1. VY2O5 (C2/c), O 1s core electrons, reference: IrO2, in space group 136: r2SCAN initial-state contribution to the core-level shift -0.85 eV
2. monoclinic wolframite-type CuWO4 (P2/c), Cu 2p core level, reference: copper, in space group 225: r2SCAN (remark: Divalent Cu's line probably comes out about 2 eV too low, so even the shift's sign may be wrong) initial-state contribution to the core-level shift -0.55 eV